formula; symmetry; case; functional; remark; result; measured
orthorhombic KAuO2 (potassium gold oxide); Cmcm, #63; -1.5% biaxial strain parallel to (001); HSE06+BSE; -; binding energy of the lowest direct exciton 2.250 eV; -
palmierite-type Ba3V2O8(01-12) surface; -; O termination above Ba; r2SCAN meta-GGA; -; "filled surface states above valence top 0.59 eV; tensile surface stress averaged over directions 1.0 N/m"; -
orthorhombic Ba5P4 (barium phosphide); Cmce, #64; -; r²SCAN+rVV10; -; "energy above hull 0.0 meV/atom; cohesive energy 4.10 eV/atom; density 4.63 g/cm³"; -
tetragonal Sr2PdPt3Sb4 (strontium palladium platinum antimonide); P-4m2, #115; -; r2SCAN meta-GGA; -; "colour CIELAB (L*) 72; colour CIELAB (a*) 5; colour CIELAB (b*) 11; colour CIELAB (C*) 12"; -
monoclinic NbOIBrCl; C2, #5; -; r²SCAN+rVV10; -; distance to the next valence band 0.03 eV; -
trigonal TiVSnC (titanium vanadium tin carbide); P-3m1, #164; -; r2SCAN meta-GGA; -; "wavelength (dip in reflectance) 560 nm; reflectance (dip in reflectance) 44 %"; -
monoclinic Pd3Ag2Al intermetallic; C2/m, #12; -; r2SCAN meta-GGA; -; "lattice constant a 4.181 Å; lattice constant b 12.52 Å; lattice constant c 7.066 Å"; -
Ba12SrAu5; Immm; -; r2SCAN meta-GGA; -; volume 47.4 Å³ per atom; -
cubic La2Sn2O7 (lanthanum tin oxide); Fd-3m, #227; -; HSE06 hybrid DFT; -; theoretical band gap 4.48 eV; band gap 4.3 eV (pyrochlore)
triclinic ZnAu2(CN)8·8H2O; P-1, #2; hole-type charge carriers; r²SCAN + SOC; The holes are so heavy that they may hop rather than move in bands, which the calculation assumes; "highest power factor over relaxation time (300 K) 1.0 ×10¹⁰ W/(m K² s); highest power factor over relaxation time (600 K) 0.56 ×10¹⁰ W/(m K² s); highest power factor over relaxation time (900 K) 0.40 ×10¹⁰ W/(m K² s)"; -
In0.5625Al0.1875Ga0.25As0.625P0.375/Ga0.375In0.625As heterojunction, strained to InP (110); -; -; HSE06 + SOC; -; "electron barrier from the first layer into the second -0.302 eV; hole barrier from the first layer into the second -0.267 eV; theoretical first layer's gap 1.12 eV; theoretical second layer's gap 0.553 eV"; -
rhombohedral KErO2 (potassium erbium oxide); R-3m, #166; N(O) center, under the most favorable growth conditions for the defect; r²SCAN with HSE06 band edges; -; formation energy with Fermi level in mid gap 1.75 eV; -